Simulation summary

Mg2ScPd2 (C2/m, monoclinic) | DFT-r2SCAN | cell volume V (Z = 2): 176.0 Å³
Na4Ni2AlGaF14 (C2/m) | DFT-r2SCAN (remark: not the ground state) | unit-cell volume (44 atoms): 525.3 Å³ | volume per atom: 11.94 Å³
InAu3O2 (Pmma, orthorhombic) | DFT-PBE | volume of the conventional unit cell: 241.7 Å³ | number of atoms in the cell: 12 | volume per atom: 20.14 Å³
sulfur trioxide (P21/c, monoclinic) | r2SCAN+D3(BJ) | cell volume V: 202.1 Å³ | number of atoms in the cell: 16
L12 AgAu3 (Pm-3m) | EAM (force field) | volume of the unit cell: 67.21 Å³ | number of formula units Z: 1 | volume per atom: 16.80 Å³
La16Pd31B32C16Bi (I-42m, tetragonal) | DFT-r2SCAN | unit-cell volume (Z = 2): 2611 Å³
IrZnGa (Fdd2, orthorhombic) | DFT-r2SCAN | unit cell volume (24 atoms): 334.3 Å³ | volume per atom: 13.93 Å³
Heusler MgNi2In | r2SCAN+rVV10 | conventional cell volume: 226.4 Å³ | number of formula units Z: 4
Pd5Au6In (Cmmm, orthorhombic) | DFT-r2SCAN | volume of the conventional unit cell: 397.4 Å³ | number of atoms in the cell: 24
Cs2CaCl4 (I4/mmm, tetragonal) | PET-OMAD-S (machine-learned potential) | unit cell volume (14 atoms): 481.5 Å³
(H3O)6Sn2SbCl18·24H2O (P-1, triclinic) | r2SCAN+rVV10 | unit cell volume: 2583 Å³ | number of atoms in the cell: 234
K2Sr2NpO6 (C2/m, monoclinic) | r2SCAN+U | volume of the unit cell: 417.8 Å³ | number of formula units Z: 2
InAl3N4 (Pmm2, orthorhombic) | SevenNet-l3i5 (machine-learned potential) | cell volume V: 94.28 Å³ | number of formula units Z: 1
Sr2La2O5 (Cmcm, orthorhombic) | DFT-r2SCAN | volume of the unit cell (36 atoms): 629.6 Å³ | volume per atom: 17.49 Å³
Ta4Nb3 (R-3m, rhombohedral) | PET-OMAD-S (machine-learned potential) | volume of the conventional unit cell (hexagonal axes, Z = 3): 370.0 Å³
sodium tetrachlorozincate (Cmmm, orthorhombic) | DFT-PBEsol | volume of the unit cell (Z = 2): 330.6 Å³
CuO (P42/mmc) | RPBE+U | volume of the conventional unit cell (Z = 2): 46.10 Å³
CsRbHfWB2O9 (C2, monoclinic) | DFT-r2SCAN | unit cell volume: 1096 Å³ | number of formula units Z: 4 | volume per atom: 18.26 Å³
rocksalt sodium bromide (Fm-3m, cubic) | LAK | unit cell volume: 209.5 Å³ | number of formula units Z: 4
CsSbO3 (R-3) | r2SCAN+rVV10 | unit-cell volume (hexagonal axes, Z = 6): 555.3 Å³
KLiCdSe2 (P3m1, trigonal) | r2SCAN+rVV10 | conventional cell volume (Z = 1): 128.6 Å³
Fe13Ni (Amm2, orthorhombic) | DFT-PBEsol (remark: doubtful) | cell volume: 279.3 Å³ | number of atoms in the cell: 28
Rb2BaCdBr6 (P21/c, monoclinic) | r2SCAN+rVV10 | conventional cell volume (Z = 2): 725.2 Å³
PbLu2O4 (Cmcm, orthorhombic) | DFT-HSE06 | unit cell volume: 409.4 Å³ | number of formula units Z: 4
Sr7CaN4 (R3m, rhombohedral) | r2SCAN+SOC | unit cell volume (hexagonal axes): 1045 Å³ | number of formula units Z: 3
PdAg4 (Immm, orthorhombic) | EAM (force field) | unit cell volume: 165.3 Å³ | number of formula units Z: 2
Fr2Au2SeS (Amm2, orthorhombic) | DFT-r2SCAN | cell volume V: 447.3 Å³ | number of formula units Z: 2 | volume per atom: 37.27 Å³
In2Ga3Al3As8 (P3m1, trigonal) | DFT-HSE06 | cell volume V: 386.7 Å³ | number of formula units Z: 1
SnMoO2 (C2/m, monoclinic) | HSE06+D3 | unit-cell volume (8 atoms): 113.2 Å³
chernovite (yttrium arsenate) | rVV10 | conventional cell volume (24 atoms): 323.8 Å³
In3Ga2AlAs6 (P3m1) | GFN1-xTB (tight binding) | unit cell volume: 299.1 Å³ | number of atoms in the cell: 12
NiCu (P-6m2, hexagonal) | DFT-PBEsol | cell volume: 21.68 Å³ | number of atoms in the cell: 2